Calculated properties

According to r2SCAN, AgIn5O8 (space group F-43m) has an EFG tensor eigenvalue V_zz for Ag of 0.00 ×10²¹ V/m². At the r2SCAN level, La2Y3Pt4 (space group P2_1/c, no. 14) shows an EFG tensor eigenvalue V_zz for La of 7.12 ×10²¹ V/m², an absolute value of the nuclear quadrupole coupling constant of lanthanum of 35.4 MHz and a highest La NQR frequency of 7.58 MHz. At the r2SCAN+rVV10 level, RbPbScCl6 (space group P-31c) shows an EFG tensor eigenvalue V_zz for Rb of 0.103 ×10²¹ V/m², an EFG asymmetry parameter η at the Rb site of 0.00, an absolute value of the nuclear quadrupole coupling constant of rubidium of 0.333 MHz, a highest Rb NQR frequency of 0.167 MHz, an EFG tensor eigenvalue V_zz for Pb of 6.89 ×10²¹ V/m² and an EFG asymmetry parameter η at the Pb site of 0.00. According to r2SCAN+rVV10, ScCl (space group R-3m) has an EFG tensor eigenvalue V_zz for Sc of -1.74 ×10²¹ V/m², an EFG asymmetry parameter η at the Sc site of 0.00, an absolute value of the nuclear quadrupole coupling constant of scandium of 9.23 MHz, a highest Sc NQR frequency of 1.98 MHz, an EFG tensor eigenvalue V_zz for Cl of 0.72 ×10²¹ V/m² and an EFG asymmetry parameter η at the Cl site of 0.00. According to r2SCAN, Zr2CdIn (space group Cmmm, no. 65) has an EFG tensor eigenvalue V_zz for In of -14.0 ×10²¹ V/m², an EFG asymmetry parameter η at the In site of 0.21, an absolute value of the nuclear quadrupole coupling constant of indium of 261 MHz and a highest In NQR frequency of 43.3 MHz. According to r2SCAN, AuScSnSeS2 (space group Cmcm, no. 63) has an EFG tensor eigenvalue V_zz for Sc of 1.96 ×10²¹ V/m², an EFG asymmetry parameter η at the Sc site of 0.21, an absolute value of the nuclear quadrupole coupling constant of scandium of 10.4 MHz, a highest Sc NQR frequency of 2.23 MHz, an EFG tensor eigenvalue V_zz for Sn of 19.3 ×10²¹ V/m² and an EFG asymmetry parameter η at the Sn site of 0.40. According to r2SCAN, Sr2Pd6As3 (space group P-62m) has an EFG tensor eigenvalue V_zz for Sr of 1.90 ×10²¹ V/m², an EFG asymmetry parameter η at the Sr site of 0.00, an absolute value of the nuclear quadrupole coupling constant of strontium of 14.0 MHz, a highest Sr NQR frequency of 2.34 MHz, an EFG tensor eigenvalue V_zz for As of -3.21 ×10²¹ V/m² and an EFG asymmetry parameter η at the As site of 0.12. At the r2SCAN level, BaSi2TeO8 (space group C2/m, no. 12) shows an EFG tensor eigenvalue V_zz for Te of 4.61 ×10²¹ V/m² and an EFG asymmetry parameter η at the Te site of 0.46. According to r2SCAN, BaSbF7 (space group P2_1/c, no. 14) has an EFG tensor eigenvalue V_zz for Ba of -11.3 ×10²¹ V/m², an EFG asymmetry parameter η at the Ba site of 0.82, an absolute value of the nuclear quadrupole coupling constant of barium of 64.4 MHz, a highest Ba NQR frequency of 35.6 MHz, an EFG tensor eigenvalue V_zz for Sb of 3.44 ×10²¹ V/m² and an EFG asymmetry parameter η at the Sb site of 0.82. According to r2SCAN+rVV10, Ba3SnBr2 (space group Immm) has an EFG tensor eigenvalue V_zz for Sn of -4.17 ×10²¹ V/m², an EFG asymmetry parameter η at the Sn site of 0.61, an EFG tensor eigenvalue V_zz for Br of 2.31 ×10²¹ V/m², an EFG asymmetry parameter η at the Br site of 0.58, an absolute value of the nuclear quadrupole coupling constant of bromine of 17.2 MHz and a highest Br NQR frequency of 9.10 MHz. At the r2SCAN+rVV10 level, CsPaAs2 (space group R-3m, no. 166) shows an EFG tensor eigenvalue V_zz for As of 4.37 ×10²¹ V/m², an EFG asymmetry parameter η at the As site of 0.00, an absolute value of the nuclear quadrupole coupling constant of arsenic of 32.9 MHz and a highest As NQR frequency of 16.4 MHz. According to r2SCAN, YbCuGa3 (space group C2/m) has an EFG tensor eigenvalue V_zz for Cu of -0.84 ×10²¹ V/m², an EFG asymmetry parameter η at the Cu site of 0.01, an absolute value of the nuclear quadrupole coupling constant of copper of 4.45 MHz and a highest Cu NQR frequency of 2.23 MHz. According to r2SCAN+rVV10, Sr(H2SO4)(HSO4)2 (space group P-1, no. 2) has an EFG tensor eigenvalue V_zz for Sr of 3.12 ×10²¹ V/m², an EFG asymmetry parameter η at the Sr site of 0.39, an absolute value of the nuclear quadrupole coupling constant of strontium of 23.0 MHz and a highest Sr NQR frequency of 3.79 MHz. According to r2SCAN, Li4PN3 (space group Cc) has an EFG tensor eigenvalue V_zz for P of 10.5 ×10²¹ V/m² and an EFG asymmetry parameter η at the P site of 0.15. According to r2SCAN+rVV10, La2InSe (space group Cmcm, no. 63) has an EFG tensor eigenvalue V_zz for In of -6.52 ×10²¹ V/m², an EFG asymmetry parameter η at the In site of 0.93, an absolute value of the nuclear quadrupole coupling constant of indium of 122 MHz, a highest In NQR frequency of 18.8 MHz, an EFG tensor eigenvalue V_zz for Se of -5.91 ×10²¹ V/m² and an EFG asymmetry parameter η at the Se site of 0.03. According to r2SCAN+rVV10, SrLaAsO (space group Pmc2_1, no. 26) has an EFG tensor eigenvalue V_zz for Sr of 10.0 ×10²¹ V/m², an EFG asymmetry parameter η at the Sr site of 0.91, an absolute value of the nuclear quadrupole coupling constant of strontium of 74.1 MHz, a highest Sr NQR frequency of 11.5 MHz, an EFG tensor eigenvalue V_zz for La of -25.0 ×10²¹ V/m² and an EFG asymmetry parameter η at the La site of 0.05. According to r2SCAN, Mg4Ir2Au (space group I4/mmm, no. 139) has an EFG tensor eigenvalue V_zz for Mg of 2.86 ×10²¹ V/m², an EFG asymmetry parameter η at the Mg site of 0.61, an absolute value of the nuclear quadrupole coupling constant of magnesium of 13.7 MHz and a highest Mg NQR frequency of 3.88 MHz. According to r2SCAN, magnesium boronitride (space group P4/mmm, no. 123) has an EFG tensor eigenvalue V_zz for B of -3.74 ×10²¹ V/m², an EFG asymmetry parameter η at the B site of 0.00, an absolute value of the nuclear quadrupole coupling constant of boron of 3.67 MHz and a highest B NQR frequency of 1.84 MHz. According to r2SCAN, Ca3Au4Zn2In2 (space group P-3m1) has an EFG tensor eigenvalue V_zz for Zn of 4.55 ×10²¹ V/m², an EFG asymmetry parameter η at the Zn site of 0.00, an absolute value of the nuclear quadrupole coupling constant of zinc of 13.4 MHz, a highest Zn NQR frequency of 4.03 MHz, an EFG tensor eigenvalue V_zz for In of 1.18 ×10²¹ V/m² and an EFG asymmetry parameter η at the In site of 0.00. At the r2SCAN level, Ta2Pd9Al (space group P4/mmm, no. 123) shows an EFG tensor eigenvalue V_zz for Ta of 1.33 ×10²¹ V/m², an EFG asymmetry parameter η at the Ta site of 0.00, an absolute value of the nuclear quadrupole coupling constant of tantalum of 102 MHz, a highest Ta NQR frequency of 21.8 MHz, an EFG tensor eigenvalue V_zz for Al of -0.05 ×10²¹ V/m² and an EFG asymmetry parameter η at the Al site of 0.00. According to r2SCAN, Ca2FeIr3Ga4 (space group P-4m2, no. 115) has an EFG tensor eigenvalue V_zz for Ca of 1.65 ×10²¹ V/m², an EFG asymmetry parameter η at the Ca site of 0.03, an absolute value of the nuclear quadrupole coupling constant of calcium of 1.63 MHz, a highest Ca NQR frequency of 0.349 MHz and an EFG asymmetry parameter η at the Fe site of 0.00. At the r2SCAN level, Ca2MgN (space group R-3m, no. 166) shows an EFG tensor eigenvalue V_zz for Ca of 0.57 ×10²¹ V/m², an EFG asymmetry parameter η at the Ca site of 0.00, an absolute value of the nuclear quadrupole coupling constant of calcium of 0.561 MHz, a highest Ca NQR frequency of 0.120 MHz, an EFG tensor eigenvalue V_zz for Mg of -0.26 ×10²¹ V/m² and an EFG asymmetry parameter η at the Mg site of 0.00. At the r2SCAN+rVV10 level, C24H20FeN10O2 (space group P-1) shows an EFG tensor eigenvalue V_zz for Fe of 15.0 ×10²¹ V/m², an EFG asymmetry parameter η at the Fe site of 0.13, an EFG tensor eigenvalue V_zz for O of -12.3 ×10²¹ V/m², an EFG asymmetry parameter η at the O site of 0.66, an absolute value of the nuclear quadrupole coupling constant of oxygen of 7.63 MHz and a highest O NQR frequency of 2.14 MHz. At the r2SCAN level, Ca5Ag2Au (space group I4/mcm, no. 140) shows an EFG tensor eigenvalue V_zz for Ag of -5.08 ×10²¹ V/m² and an EFG asymmetry parameter η at the Ag site of 0.20.